Calculated properties

r2SCAN meta-GGA predicts that Ni6Ga2N (P4/mmm, #123) has an interband ε2 (0.5 eV) of 48, an interband ε2 (0.75 eV) of 43, an interband ε2 (1 eV) of 46, an interband ε2 (1.25 eV) of 36, an interband ε2 (1.5 eV) of 24 and an interband ε2 (2 eV) of 14.